{"compound": "CeEuCu4Si4", "space_group": "P4/mmm", "method": "r2SCAN", "magnetisation μ0M [T]": 0.43}
{"compound": "Nd3TaO7", "space_group": "No. 20", "method": "r2SCAN", "average Bader volume of Nd [Å^3]": 16.6, "average Bader volume of Ta [Å^3]": 9.1, "average Bader volume of O [Å^3]": 14.7}
{"compound": "B2PSb", "space_group": "R3m", "system": "+4.5% biaxial strain in the (11-20) plane", "method": "r2SCAN50", "calculated Eg (direct) [eV]": 3.604}
{"compound": "YbGa", "space_group": "Pm-3m", "method": "r2SCAN", "electron occupation of the 4p subshell per gallium atom": 2.0, "mean energy of the filled gallium 4p states measured from the Fermi level [eV]": -1.84}
{"compound": "LaPdAu2Zn2", "space_group": "No. 65", "method": "r2SCAN", "R at λ = 450 nm [%]": 44, "R at λ = 550 nm [%]": 49, "R at λ = 633 nm [%]": 63, "R at λ = 650 nm [%]": 65}
{"compound": "PdCrPaO6", "space_group": "No. 163", "method": "r2SCAN", "shortest Cr–O distance [Å]": 2.00, "shortest Pd–O distance [Å]": 2.04, "shortest Pa–O distance [Å]": 2.17}
{"compound": "PSF3", "space_group": "No. 31", "system": "at a pressure of 4 GPa", "method": "DD-r2SCANH", "calculated energy gap [eV]": 8.36}
{"compound": "SrMnSbF", "space_group": "P4/nmm", "system": "Mn 2p3/2 core level", "method": "HSE06", "binding energy EB (E_VBM = 0) [eV]": 638.08}
{"compound": "alpha-Co2Si", "method": "r2SCAN+D3", "μ_spin(Co) [Bohr magnetons]": 1.05}
{"compound": "ZrRuPdIn", "space_group": "F-43m", "method": "r2SCAN", "formation energy per atom [eV atom⁻¹]": -0.57}
{"compound": "Ge4SnS3Te2", "space_group": "R3m", "system": "on the lattice of Cd4SnS3Te2", "method": "rev-vdW-DF2", "calculated Eg (direct) [eV]": 0.416}
{"compound": "NaMnIn2Cl5", "space_group": "No. 36", "method": "r2SCAN+U+rVV10", "magnetization M [Bohr magnetons per atom]": 0.00}
{"compound": "LaSiF7", "space_group": "No. 14", "method": "r2SCAN", "remark": "without LO-TO splitting", "maximum zone-center phonon frequency (no LO-TO splitting) [cm^-1]": 841}
{"compound": "In2Al5P3As4", "space_group": "No. 160", "system": "substitutional S impurity at the As site (S_As) (site 3 of 4), site fraction 1/12", "method": "r2SCAN", "cell parameter a [Å]": 4.028, "c-axis lattice parameter [Å]": 69.65, "mean dopant-site bond length (CN = 4) [Å]": 2.525, "lattice volume change on a per-atom basis [%]": -0.099}
{"compound": "MnAg2AuS4", "space_group": "No. 121", "system": "+1% (001) biaxial strain, out-of-plane dimension fixed", "method": "r2SCAN+rVV10", "calculated energy gap [eV]": 0.00}
{"compound": "gamma′-Ni3Al", "method": "r2SCAN", "frequency-pressure slope of the highest phonon mode [cm-1/GPa]": 3.4, "Gruneisen parameter of the highest phonon mode": 1.99, "min. Grüneisen γ (modes ≥ 50 cm-1)": 1.81, "bulk modulus of elasticity [GPa]": 202, "experimental value": "bulk modulus = 179 GPa (from single-crystal elastic moduli)"}
{"compound": "Pt2AgAu", "space_group": "No. 10", "method": "SevenNet-0 (machine-learned potential)", "incompressibility [GPa]": 173}
{"compound": "MnCr2GeTe6", "space_group": "No. 146", "system": "substitutional Co impurity at the Cr site (Co_Cr) (site 1 of 2), site fraction 1/6", "method": "PBEsol", "average DOS within approximately ±0.4 eV of the Fermi level [states/eV per atom]": 0.551, "spin polarisation near the Fermi level [%]": 7.68, "total spin moment ms of the cell [Bohr magnetons]": 24.1, "maximum spin magnetic moment on a single atom [Bohr magnetons]": 3.347}
{"compound": "MoRu5", "space_group": "Cm", "method": "r2SCAN", "remark": "metallic, and in good metals electrons carry most of the heat", "bulk-to-shear modulus ratio": 1.76, "longitudinal speed of sound [km s⁻¹]": 6.89, "shear sound velocity [km s⁻¹]": 3.92, "average sound velocity [km s⁻¹]": 4.36, "ΘD [K]": 540, "minimal lattice thermal conductivity (k_min) [W m-1 K-1]": 1.4}
{"compound": "La2TiZnSb2O2", "space_group": "No. 115", "method": "SevenNet-l3i5 (machine-learned potential)", "polycrystalline shear modulus in the Voigt-Reuss-Hill approximation [GPa]": 19.30, "Young's modulus E in the Hill approximation [GPa]": 52.45, "C11 [GPa]": 97.33, "C12 [GPa]": 58.80, "C13 [GPa]": 50.49, "C33 [GPa]": 64.45}
{"compound": "Hf2SnB", "space_group": "No. 166", "method": "r2SCAN", "electron occupation of the 5d subshell per hafnium atom": 2.9, "mean energy of the filled hafnium 5d states measured from the Fermi level [eV]": -2.30, "electron occupation of the 5s subshell per tin atom": 1.4, "mean energy of the filled tin 5s states measured from the Fermi level [eV]": -7.36, "electron occupation of the 5p subshell per tin atom": 2.8, "mean energy of the filled tin 5p states measured from the Fermi level [eV]": -2.65}
{"compound": "Sr2Cu(OH)6", "space_group": "No. 14", "method": "r2SCAN", "mean on-site force constant Φii of Sr [N/m]": 116, "mean on-site force constant Φii of Cu [N/m]": 232, "mean on-site force constant Φii of O [N/m]": 337, "mean on-site force constant Φii of H [N/m]": 262}
{"compound": "PbSnTe2", "space_group": "No. 160", "system": "(01-18) slab, Te termination above Sn, from the bulk band edges", "method": "r2SCAN+rVV10", "surface electron affinity (EA) [eV]": 4.22}
{"compound": "Sc6In2BO", "space_group": "Fm-3m", "method": "r2SCAN", "remark": "metallic, and in good metals electrons carry most of the heat", "bulk-to-shear modulus ratio": 1.26, "longitudinal speed of sound [km s⁻¹]": 6.48, "shear sound velocity [km s⁻¹]": 4.02, "average sound velocity [km s⁻¹]": 4.43, "ΘD [K]": 496, "minimal lattice thermal conductivity (k_min) [W m-1 K-1]": 1.1}